Calculated properties

With PBEsol, we obtain for PbZnTe2 [R3m] a unit cell volume (hexagonal axes) of 424.8 Å³ and a number of formula units Z of 3.
With r2SCAN, we obtain for La3Si3Sb [Cmcm] a unit cell volume (28 atoms) of 729.4 Å³ and a volume per atom of 26.05 Å³.
Calculations on Sr5SnGe2 [I4/mcm] with r2SCAN yield a unit cell volume (32 atoms) of 1103 Å³.
With r2SCAN, we obtain for Na3CuTa4O12 [R3] a unit cell volume (hexagonal axes, Z = 3) of 693.6 Å³.
With r2SCAN+U+rVV10, we obtain for CdFe2I8 [C2/m] a unit cell volume (Z = 2) of 856.5 Å³ and a volume per atom of 38.93 Å³.
Calculations on BST 50/50 (BaSrTi2O6) [Fm-3m] with PBEsol yield a unit cell volume (40 atoms) of 487.7 Å³.
Calculations on HfV3C4 [Pm-3m] with LDA yield a unit cell volume (8 atoms) of 75.57 Å³.
Calculations on SnGeO4 [I4_1/a] with LDA yield a unit cell volume of 242.0 Å³ and a number of formula units Z of 4.
With optB88-vdW, we obtain for Na2LaBiSeS3 [Pm] a unit cell volume (Z = 1) of 206.9 Å³ and a volume per atom of 25.86 Å³.
With WC, we obtain for LiSrAs [P6_3/mmc] a unit cell volume (6 atoms) of 139.7 Å³ and a volume per atom of 23.29 Å³.
With SevenNet-l3i5 (machine-learned potential), we obtain for La3SeO3 [R-3] a unit cell volume (hexagonal axes) of 950.1 Å³ and a number of atoms in the cell of 42.
Calculations on YMoC [C2/m] with r2SCAN yield a unit cell volume of 205.9 Å³ and a number of atoms in the cell of 12.
Calculations on ZrGaMg2 [I4/mmm] with PET-OMAD-S (machine-learned potential) yield a unit cell volume of 160.6 Å³ and a number of atoms in the cell of 8.
With r2SCAN+D4, we obtain for L12 LaPd3 a unit cell volume (Z = 1) of 73.48 Å³ and a volume per atom of 18.37 Å³.
Calculations on RuSbS [P21/c] with r2SCAN yield a unit cell volume of 222.0 Å³, a number of atoms in the cell of 12 and a volume per atom of 18.50 Å³.
With r2SCAN, we obtain for Y4Ga12Al [Im-3m] a unit cell volume (34 atoms) of 649.4 Å³.